Compound & Symmetry & System & Theory & Remark & Result \\
\hline
Ba$_2$CuUO$_6$ & I4/m & 300 K & DFT (r2SCAN) & - & a-axis lattice thermal conductivity 2.3 W/(m·K); phonon thermal conductivity along b 2.3 W/(m·K); lattice thermal conductivity along the c axis 1.8 W/(m·K) \\
La$_2$AlSi & Amm2 & - & DFT (r2SCAN) & - & N(E$_F$) 0.44 per eV per atom \\
Ca3YRhO6 & R-3c & - & hybrid DFT (HSE06) & - & computed band gap 4.13 eV \\
CdGa$_4$P$_4$S & R3m & wavelength: 589 & HSE06 with independent particles, at long wavelengths & - & independent-particle refractive index n(λ → ∞) from the HSE06 band structure 2.77; Δn(ω→0) (IPA on HSE06 bands) 0.006 \\
VSnS4 & P2/c & - & r²SCAN+D3(BJ) & doubtful: differences from other cells or methods may come from unequal k-meshes, smearings or other settings & spin polarisation of the electronic states near the Fermi level 87.14 % \\
C16H13NO6W & P-1 & - & r²SCAN+rVV10 & - & mean Bader atomic volume of nitrogen 11.3 Å^3; mean Bader atomic volume of hydrogen 6.8 Å^3; mean Bader atomic volume of tungsten 13.1 Å^3; mean Bader atomic volume of carbon 10.0 Å^3; mean Bader atomic volume of oxygen 18.3 Å^3 \\
Zr$_2$MnNi$_3$ & P6$_3$/mmc & - & DFT (r2SCAN) & - & Zr 4d orbital occupancy per atom 3.2; occupied Zr 4d band center relative to the Fermi level -2.40 eV; Mn 3d orbital occupancy per atom 5.7; occupied Mn 3d band center relative to the Fermi level -2.70 eV; Ni 3d orbital occupancy per atom 8.8; occupied Ni 3d band center relative to the Fermi level -2.36 eV \\
Mn$_4$Fe$_3$Al & Immm & - & DFT (r2SCAN) & - & net spin moment 0.00 μB per atom \\
La5RhTe4 & I4/mmm & - & r²SCAN+rVV10 & - & bulk modulus B$_0$ 56 GPa \\
Cu$_2$ZnSiSe$_2$Te$_2$ & Fmm2 & uniaxial strain ∥ [001]: +2% & DFT (r2SCAN) & without LO-TO splitting & maximum zone-center phonon frequency (no LO-TO splitting) 371 cm⁻¹ \\
Ba2Ni3O8 & C2/m & at 300 K & r²SCAN+U & - & median mean free path of heat carriers 44 nm; median heat-carrier speed 2.8 km/s; median phonon lifetime (heat-carrying modes) 15 ps \\
Cd2SnSiP4 & I-4 & P vacancy & r²SCAN with HSE06 band edges & - & donor level (+1/0) above E$_v$ 0.96 eV; donor ionization energy (+1/0) 1.00 eV; acceptor ionization energy (0/−1) 1.20 eV; acceptor level (0/−1) below E$_c$ 0.75 eV \\
Ru$_6$Cu$_3$Sb$_8$ & P-3m1 & - & DFT (r2SCAN) & - & C$_{11}$ 244 GPa; C$_{12}$ 82.6 GPa; C$_{13}$ 95.7 GPa; C$_{33}$ 233 GPa; C$_{44}$ 80.6 GPa; C$_{14}$ 1.3 GPa \\
Zr$_4$N & Pm-3m & - & DFT (r2SCAN) & - & N(E$_F$) 0.82 per eV per atom \\
zircon ScVO$_4$ & - & - & HSE06+BSE & - & E$_b$^exc of the direct-exciton ground state 0.548 eV; refractive index at 589 nm including excitonic effects 2.315 \\
Hf3VSe8 & R-3m & - & r²SCAN+rVV10 & - & formation energy per atom -1.32 eV atom⁻¹ \\